{"formula": "CrCo₂Ir", "sg": "Cmcm, No. 63", "xc": "r2SCAN meta-GGA", "R at λ = 450 nm [%]": 69, "R at λ = 550 nm [%]": 68, "R at λ = 633 nm [%]": 67, "R at λ = 650 nm [%]": 67}
{"formula": "SrTi(BO₃)₂", "sg": "R3̄, No. 148", "case": "temp. 300 K", "xc": "r2SCAN meta-GGA", "cutoff frequency for 50% of the phonon heat transport [cm^-1]": 70, "cutoff frequency for 90% of the phonon heat transport [cm^-1]": 240}
{"formula": "K₂VTe₃", "sg": "P1̄, No. 2", "xc": "r2SCAN+rVV10 shifted to the HSE06 gap", "calculated energy difference ΔE (absorption onset minus band gap) [eV]": 0.01, "optical absorption edge at 10 μm⁻¹ (direct transitions only) [eV]": 1.86, "direct-transition absorption coefficient α(589 nm) [per μm]": 17, "ideal solar cell efficiency for a 0.5 μm thick absorber with direct absorption only [%]": 32.7}
{"formula": "Rb2Ag2ZrSe4", "sg": "C222", "case": "at 1 GPa", "xc": "HSE06 hybrid DFT", "onset of the high-absorption region (α ≥ 10/μm) [eV]": 3.503, "R at 589 nm [%]": 16.52, "optical constant n at 589 nm": 2.369, "k (589 nm)": 0.000, "optical constant n at 193 nm": 1.873, "k (193 nm)": 1.162}
{"formula": "vanadium dioxyfluoride (VO₂F)", "sg": "P1, No. 1", "xc": "r2SCAN meta-GGA", "calculated band gap [eV]": 2.04}
{"formula": "Au7In2Ge2", "sg": "C2/m", "xc": "r2SCAN meta-GGA", "density of states at the Fermi level with spin-orbit coupling [per eV per atom]": 0.30}
{"formula": "Zr₂TaMn₃", "sg": "P4/mmm, No. 123", "xc": "MACE-MPA-0 (machine-learned potential)", "formation energy [eV atom⁻¹]": -0.14}
{"formula": "C₁₀H₈Br₂CdI₂N₂", "sg": "P2₁/c, No. 14", "xc": "r2SCAN+rVV10", "hole eff. mass (a direction) [m_0]": 0.30}
{"formula": "β-boric oxide", "sg": "Cmc2₁, No. 36", "case": "conduction electrons", "xc": "HSE06+SOC", "highest power factor normalised by the relaxation time at room temperature [×10¹⁰ W/(m K² s)]": 16, "highest power factor normalised by the relaxation time at 600 K [×10¹⁰ W/(m K² s)]": 50, "highest power factor normalised by the relaxation time at 900 K [×10¹⁰ W/(m K² s)]": 86}
{"formula": "RbTlFe₂Br₈", "sg": "P1̄, No. 2", "xc": "HSE06 hybrid DFT", "calculated band gap [eV]": 2.96}
{"formula": "Ba2Cu3ScO6", "sg": "P4/mmm", "xc": "r2SCAN meta-GGA", "electron effective mass m* [m_0]": 1.10}
{"formula": "Cs2PtHgBr6", "sg": "I4/mmm", "case": "(100) surface, 15.6 Å film", "xc": "HSE06 hybrid DFT", "surface EA [eV]": 4.37}
{"formula": "MgB12", "sg": "Fm-3m", "xc": "r2SCAN meta-GGA", "shear modulus G [GPa]": 178, "Young's modulus (Y) [GPa]": 416}
{"formula": "Mg₃ZnAl", "sg": "C2/m, No. 12", "xc": "r2SCAN meta-GGA", "imaginary dielectric function ε2 (interband only) at 0.5 eV": 105, "imaginary dielectric function ε2 (interband only) at 0.75 eV": 75, "imaginary dielectric function ε2 (interband only) at 1 eV": 45, "imaginary dielectric function ε2 (interband only) at 1.25 eV": 41, "imaginary dielectric function ε2 (interband only) at 1.5 eV": 35, "imaginary dielectric function ε2 (interband only) at 2 eV": 31}
{"formula": "CdSeO4", "sg": "Cmcm", "xc": "r2SCAN+rVV10", "calculated minimum direct band gap [eV]": 3.03}
{"formula": "In₂GeSTe₂", "sg": "I4mm, No. 107", "case": "(110) surface, 11.8-Å-thick slab", "xc": "r2SCAN+SOC", "remark": "doubtful: it includes the strain energy of another functional's geometry", "specific surface energy [J m-2]": 0.11}
{"formula": "Ca₆SeS₅", "sg": "C2/m, No. 12", "xc": "r2SCAN shifted to the HSE06 gap", "refractive index in the long-wavelength limit": 2.15, "high-frequency dielectric constant ε∞": 4.60, "optical constant n at 589 nm": 2.23, "double refraction at long wavelengths": 0.000, "optical anisotropy Δn (589 nm)": 0.000, "reciprocal dispersive power": 19}
{"formula": "Hf₂VAl₃", "sg": "R3̄m, No. 166", "xc": "r2SCAN+SOC", "orbital moment of V for c-axis magnetisation [μB]": -0.102, "m_orb(V) for M ∥ a [μB]": -0.064}
{"formula": "ZrOSe", "sg": "P2₁3, No. 198", "xc": "r2SCAN shifted to the HSE06 gap", "refractive index in the long-wavelength limit": 2.76, "high-frequency dielectric constant ε∞": 7.60, "optical constant n at 589 nm": 2.94, "reciprocal dispersive power": 13, "optical absorption edge at 1 μm⁻¹ (direct transitions only) [eV]": 3.62, "calculated energy difference ΔE (absorption onset minus band gap) [eV]": 0.67}
{"formula": "Fr₂Na₂IrO₄", "sg": "C2/m, No. 12", "xc": "HSE06 hybrid DFT", "calculated minimum direct band gap [eV]": 2.12}
{"formula": "SrIn₂NpCl₈", "sg": "P2/m, No. 10", "xc": "HSE06 hybrid DFT", "calculated band gap in one spin channel [eV]": 3.56}
{"formula": "FeRh3", "sg": "P63/mmc", "xc": "r2SCAN meta-GGA", "remark": "metallic, and in good metals electrons carry most of the heat", "Pugh ratio (K/G)": 2.30, "speed of longitudinal sound waves [km/s]": 5.85, "transverse acoustic velocity [km/s]": 3.07, "mean acoustic wave velocity [km/s]": 3.43, "TD [K]": 429, "minimum lattice thermal conductivity κ_min [W/(m·K)]": 1.2}
{"formula": "monoclinic copper germanium sulfide", "xc": "r2SCAN meta-GGA", "effective e33 along the optimum direction [C m⁻²]": 0.24, "maximum longitudinal piezoelectric strain constant [pC/N]": 2.0, "largest shear piezoelectric strain coefficient [pC/N]": 2.5, "absolute hydrostatic piezoelectric constant dh [pC/N]": 1.4, "highest longitudinal piezoelectric coefficient g [mV m/N]": 14.1, "largest electromechanical coupling k_t² [%]": 0.3}
{"formula": "WSi", "sg": "P-6m2", "xc": "r2SCAN meta-GGA", "bulk elastic modulus [GPa]": 230}
{"formula": "platinum(II) sulfate (PtSO₄)", "sg": "C2/c, No. 15", "xc": "HSE06 hybrid DFT", "calculated band gap [eV]": 3.68}
{"formula": "BaPtSb2", "sg": "Cmcm", "xc": "r2SCAN+rVV10", "elastic tensor component C11 [GPa]": 100, "elastic tensor component C12 [GPa]": 45.3, "elastic tensor component C13 [GPa]": 49.6, "elastic tensor component C22 [GPa]": 120, "elastic tensor component C23 [GPa]": 53.4, "elastic tensor component C33 [GPa]": 117}
{"formula": "Sr₈Rh₃TaO₁₆", "sg": "I4̄, No. 82", "xc": "r2SCAN meta-GGA", "transport spin polarisation [%]": -74}
{"formula": "LiLaGe₂", "sg": "Pnma, No. 62", "case": "conduction electrons", "xc": "r2SCAN+SOC", "remark": "The undoped crystal's own electrons and holes change the coefficient by 10 μV/K or more up to 10²¹ per cm³ at 300 K, up to 10²¹ at 600 K and up to 10²¹ at 900 K, and the second set's often at heavier doping and lower temperature too. Those values, of which some even have their sign reversed, hang on the overlap, and on giving electrons and holes the same relaxation time. r2SCAN can close a real gap. HSE06 gives these bands no gap", "Seebeck coefficient at 600 K and a carrier concentration of 1e+18 cm⁻³ [μV/K]": 4, "Seebeck coefficient at 600 K and a carrier concentration of 1e+19 cm⁻³ [μV/K]": 4, "Seebeck coefficient at 600 K and a carrier concentration of 1e+20 cm⁻³ [μV/K]": 3, "Seebeck coefficient at 600 K and a carrier concentration of 1e+21 cm⁻³ [μV/K]": -7}
{"formula": "BaSr₂F₆", "sg": "I4/mmm, No. 139", "case": "H in an interstitial position (Hᵢ), growth conditions giving the lowest defect formation energy", "xc": "r2SCAN with HSE06 band edges", "formation energy in the +1 charge state with the Fermi level at the valence band maximum [eV]": -2.97, "formation energy in the 0 charge state with the Fermi level at the valence band maximum [eV]": 2.98, "formation energy in the -1 charge state with the Fermi level at the valence band maximum [eV]": 7.82}
{"formula": "Sr₃Ag₂Ge₄", "sg": "C2/m, No. 12", "xc": "r2SCAN meta-GGA", "remark": "metallic, and in good metals electrons carry most of the heat", "Pugh ratio (K/G)": 1.70, "speed of longitudinal sound waves [km/s]": 4.10, "transverse acoustic velocity [km/s]": 2.35, "mean acoustic wave velocity [km/s]": 2.62, "TD [K]": 264, "minimum lattice thermal conductivity κ_min [W/(m·K)]": 0.56}
{"formula": "Sr₃Al₂As₄", "sg": "Pnnm, No. 58", "xc": "r2SCAN+rVV10", "closest Al–As contact distance [Å]": 2.46, "closest Sr–As contact distance [Å]": 3.06}
{"formula": "GdFeSi", "sg": "P4/nmm", "xc": "r2SCAN meta-GGA", "volume-normalized absorption cross section of a small nanosphere in water (400–700 nm) [μm²/μm³]": 17, "volume-normalized absorption cross section of a small nanosphere in water (700–1350 nm) [μm²/μm³]": 5.9}